DFT results

r²SCAN predicts that carbon diffusing interstitially in zinc-blende gallium monoarsenide (net charge 0, unpaired electrons: 2) (remark: The search reached its limit of time before it had tried every likely hop, so a lower path is likelier than usual; If the spin changes on the way, to 0 unpaired electrons, the barrier in r2SCAN could be as low as 0.86 eV; If the spin changes on the way, to 0 unpaired electrons, the barrier in HSE06 could be as low as 0.87 eV) has a migration barrier (in all three dimensions) of 1.09 eV.